Computed values

compound & symmetry & system & method & remark & cleavage energy [J/m^2] \\
\hline
SnHfS$_2$Se$_2$ & P2/m & 2D sheet, 2L & SevenNet-0+D3(BJ) (machine-learned potential) & - & 0.4 \\
SnSSe & P2$_1$/m & 2D sheet, 2L & PBE+D3(BJ) & - & 0.3 \\
beta-H$_2$NiO$_2$ & - & 2D sheet, 1 monolayer & r²SCAN+rVV10 & - & 0.7 \\
Sb$_2$SeTe$_2$ & R3m & 2D sheet, 2L & PBE+D3(BJ) & - & 0.5 \\
BiSbSeTe$_2$ & Pm & 2D sheet, 2L & PBE+D3(BJ) & - & 0.5 \\
SnGeSSe3 & Cm & sheet, 4 layers & PET-OMAD-S+D3(BJ) (machine-learned potential) & - & 0.6 \\
boron phosphide & P-6m2 & 2D sheet, 4L & rev-vdW-DF2 & - & 0.4 \\
In$_2$SeS & P-3m1 & 2D sheet, 4L & SevenNet-0+D3(BJ) (machine-learned potential) & - & 0.3 \\
niobium diselenide & R-3m & 2D sheet, 2L & LDA & - & 0.3 \\
MoZrSe$_2$Te$_2$ & Pm & 2D sheet, 2L & rev-vdW-DF2 & doubtful & 0.4 \\
chromium sulfide bromide & Pmmn & 2D sheet, 1 monolayer & LDA & - & 0.2 \\
Ga$_2$TeSe & R3m & 2D sheet, 3L & PBEsol+D3 & - & 0.4 \\
FePSe$_3$ & R-3 & 2D sheet, 1 monolayer & PBE+D3(BJ) & doubtful & 0.5 \\
WSeTe & P-3m1 & 2D sheet, 3L & PET-OMat-S+D3(BJ) (machine-learned potential) & - & 0.7 \\
WSSe & P-3m1 & sheet, 2 layers & r²SCAN+D3(BJ) & - & 0.5 \\
HfSSe & P6$_3$mc & 2D sheet, 2L & PBE+D3(BJ) & - & 0.4 \\